Simulation summary

1. potassium lithium rhodium fluoride (KLiRhF6) [No. 149]: PBEsol volume of the unit cell (Z = 1) 136.7 Å³
2. palladium telluride (PdTe2) [No. 205]: PET-OMat-S (machine-learned potential) volume of the unit cell (12 atoms) 299.2 Å³, volume per atom 24.94 Å³
3. intermetallic V3CoIr2 [No. 12]: r2SCAN+rVV10 volume of the unit cell (12 atoms) 154.3 Å³
4. intermetallic HfZr3Nb [No. 2]: SevenNet-l3i5 (machine-learned potential) volume of the unit cell 224.0 Å³, number of atoms in the cell 10, volume per atom 22.40 Å³
5. intermetallic NdFeNi4 [No. 187]: SevenNet-l3i5 (machine-learned potential) volume of the unit cell (Z = 1) 85.97 Å³
6. NbSbO5 [No. 9]: HSE06 volume of the unit cell (Z = 4) 329.0 Å³
7. InCuO [Cmme]: SevenNet-0 (machine-learned potential) volume of the unit cell 210.9 Å³, number of formula units Z 4
8. BaMgAu2Al2 [P-3m1]: PET-MAD-S 1.6 (machine-learned potential) volume of the unit cell (Z = 1) 138.2 Å³, volume per atom 23.03 Å³
9. SnSiGeSe6 [No. 5]: PBEsol volume of the unit cell (36 atoms) 979.9 Å³
10. rhodium cadmium boride (Rh3CdB) [No. 221]: PBE volume of the unit cell 70.85 Å³, number of formula units Z 1
11. intermetallic Cs2Pt [No. 194]: r2SCAN volume of the unit cell (Z = 2) 228.2 Å³, volume per atom 38.03 Å³
12. Sr3Rh2Sb3 [Cmcm]: r2SCAN+rVV10 volume of the unit cell (32 atoms) 841.3 Å³, volume per atom 26.29 Å³